| Crystal | Symmetry | System | Functional | Remark | Result | experiment |
|---|---|---|---|---|---|---|
| sodium hexafluorostannate(IV) | P4_2/mnm | - | r2SCAN0 | - | mean atomic volume 14.0 Å³/atom | - |
| Cs-Rb-Au-Bi compound Cs3RbAu2Bi2 | Pm | - | r2SCAN+rVV10 | - | closest Au–Bi contact distance 2.73 angstrom; closest Rb–Au contact distance 3.58 angstrom; closest Cs–Au contact distance 3.64 angstrom | - |
| Cr-Al compound CrAl | Cmcm | - | HSE06 | doubtful: it relaxed to a cell whose proportions differ from the given one's by over 8% | electronic DOS in a window of about ±0.2 eV centered on the Fermi energy 0.395 states/eV per atom; spin polarization near EF 4.07 %; maximum site-projected spin moment 3.923 μB | - |
| ScAg/CdSe(10-10) Schottky junction | - | - | r2SCAN with HSE06 band edges | this method failed its lab check | n-type barrier height -0.26 eV; p-type barrier height 1.68 eV | - |
| ZrSn2S5Se | Cm | - | r²SCAN | doubtful: it includes the strain energy of another functional's geometry | ΔEf -0.87 eV atom⁻¹ | - |
| YVO4 | Cmcm | Co on Y's site | r2SCAN with HSE06 band edges | - | (1-/2-) double acceptor level above the valence band 4.60 eV | - |
| hafnium vanadium silicide (HfVSi) | P4/nmm | - | r²SCAN | - | TCR at 300 K 0.40 % per K; specific electrical resistance at 77 K 1.5 μΩ-cm; ρ_wire (8 nm, 300 K, best of three axes) 30 μΩ-cm; 300 K current-weighted mean free path of conduction electrons 11 nm; Drude relaxation time at 300 K 22 fs; Wiedemann–Franz estimate of κe at T = 300 K 48 W/(m·K) | - |
| Ba-Co-Ga compound BaCoGa2 | Cmcm | - | r²SCAN | - | magnetic moment per atom 0.00 μ_B/atom | - |
| Fe-Mn-Al compound Fe2MnAl | F-43m | - | r2SCAN with spin–orbit coupling | - | orbital moment μL of Mn for spins parallel to the a axis 0.009 μB; orbital moment μL of Al for spins parallel to the a axis 0.004 μB | - |
| double perovskite calcium magnesium tungstate | - | - | r²SCAN | - | phonon cut-off frequency ν_max 834 cm⁻¹; phonon band centre 360 cm⁻¹; equivalent Debye temperature for the first phonon frequency moment 690 K; largest frequency gap in the phonon band structure 72 cm⁻¹; vibrational zero-point energy 66.9 meV per atom; mass-specific isochoric heat capacity at 298 K 0.497 J/g·K | - |
| triniobium germanide | P4_2/n | - | r2SCAN+rVV10 | - | density 8.40 g cm⁻³; signed distance to the hull of all other phases (positive above) 8 meV per atom; cohesive energy Ec 6.48 eV atom⁻¹; density of states at the Fermi energy 0.60 per eV per atom | Nb3Ge (β-W type, Pm-3n): density = 8.47 g/cm³ (X-ray density) |
| AuGa2/c-BN(001) Schottky junction | - | - | r²SCAN | - | specific interface energy γi 4.12 J/m² | - |
| yttrium magnesium selenide (Y2MgSe4) | I-42d | - | r2SCAN shifted to the HSE06 gap | - | calculated onset energy in excess of the band gap Eg 0.34 eV; direct absorption onset at α = 10 μm⁻¹ 3.62 eV; α_dir(589 nm) 0.00 per μm; maximum theoretical PV efficiency for a 0.5-micrometer-thick absorber (direct absorption only) 5.2 % | - |
| Sc8Ge2N2Se3S | C2/m | - | r²SCAN | - | mean atomic volume 18.0 Å³/atom | - |
| elemental silicon | - | indium–oxygen complex (In_Si–O_i) | HSE06 | - | (1+/0) donor level above the valence band 0.11 eV; (1+/0) donor level below the conduction band 1.03 eV; (0/1-) acceptor level above the valence band 0.35 eV; (0/1-) acceptor level below the conduction band 0.80 eV | - |
| glassy Hf0.52Al0.36Si0.12O1.82 | - | - | r²SCAN | a learned potential made the glass | ε(0) 12.921 | - |
| barium copper silicide (BaCuSi) | P-6m2 | manganese incorporated on the copper sublattice (Mn_Cu), 1 of 12 replaced | PET-OMat-S (machine-learned potential) | - | ΔE_sub 0.49 eV | - |
| strontium telluride (SrTe2) | I4/mcm | - | r2SCAN+rVV10 | - | strontium electric field gradient (Vzz) 0.21 ×10²¹ V/m²; η of the EFG at Sr 0.00; unsigned quadrupole coupling constant (QCC) of Sr 1.57 MHz; highest zero-field quadrupole resonance frequency of the Sr nuclei 0.261 MHz; tellurium electric field gradient (Vzz) 75.8 ×10²¹ V/m²; η of the EFG at Te 0.10 | - |
| palladium platinum bromide (PdPtBr6) | R-3 | - | r²SCAN | doubtful: two programs disagree under PBEsol | density 6.319 g cm⁻³ | - |
| iron cobalt silicide (FeCo6Si3) | P2_1/m | - | r²SCAN | metallic, and in good metals electrons carry most of the heat | Pugh's ratio B/G 2.24; longitudinal speed of sound 6.99 km/s; vt 3.70 km/s; vm 4.13 km/s; Debye temperature 559 K; amorphous limit of the lattice thermal conductivity 1.6 W/(m·K) | - |
| Hf4GaPN2 | P-6m2 | - | r²SCAN | - | plasma energy 3.35 eV; Fermi velocity vF (rms) 4.61 ×10⁵ m/s; interconnect figure of merit ρλ 21.6 ×10⁻¹⁶ Ω m²; smallest intraband plasma frequency 2.59 eV; max. plasma freq. 3.67 eV; figure of merit ρλ along the optimal transport axis 18.0 ×10⁻¹⁶ Ω m² | - |
| interface of β-(Al0.25Ga0.75)2O3 with β-(Al0.375Ga0.625)2O3 (substrate: β-(Al0.25Ga0.75)2O3(001)) | - | - | a dielectric-dependent hybrid with spin–orbit coupling | this method failed a lab check: barrier for holes | band offset VBM(first layer) − VBM(second layer) 0.086 eV | - |
| PdSi on Si(110), with segregated In | - | - | r2SCAN with HSE06 band edges | this method failed its lab check | n-type barrier height 0.65 eV; p-type barrier height 0.47 eV | - |
| AgV2P3O11 | C2/c | - | r2SCAN+U | - | saturation magnetisation μ_0M_s 0.24 T | - |